LiFeMo2O8 in P-1 / r2SCAN+U / unit cell volume (Z = 2) 320.4 Å³
YLaSiGeO7 in P1 / MACE-MPA-0 (machine-learned potential) / unit cell volume (11 atoms) 160.9 Å³ / volume per atom 14.63 Å³